{"compound": "CaHgO2", "space_group": "P63/mmc", "method": "vdW-DF2", "unit-cell volume (8 atoms) [Å³]": 149.4, "volume per atom [Å³]": 18.68}